Simulation summary

[PBEsol+DMFT] Ta₄RhGa (I422): Sommerfeld parameter γ = 13.512 mJ/(mol K²)
[r²SCAN] Sr₂GaSi (Amm2): E_above_hull = 3 meV/atom, cohesion energy = 3.31 eV per atom, DOS at EF = 0.37 per eV per atom, bare Sommerfeld coefficient = 3.52 mJ/(mol K²), calculated density = 3.85 g cm⁻³
[r²SCAN+rVV10] Ba2SrCaS4 (P2/m): heat capacity at constant volume (50 K) = 61.6 J/(mol K), heat capacity at constant volume (100 K) = 132.8 J/(mol K), heat capacity at constant volume (200 K) = 178.4 J/(mol K), heat capacity at constant volume (298 K) = 189.6 J/(mol K), heat capacity at constant volume (600 K) = 196.8 J/(mol K), heat capacity at constant volume (1000 K) = 198.4 J/(mol K)
[r²SCAN+rVV10] amorphous Si76B24 oxynitride with 30% N (remark: a learned potential made the glass): S_vib(300 K) = 1.47 k_B per atom, zero-point vibrational energy = 113 meV/atom